Computed values

With HSE06, we obtain for tetragonal ScNbGe [I4/mmm, #139] a D(E) averaged from about 0.2 eV below to about 0.2 eV above EF of 0.760 states/eV per atom.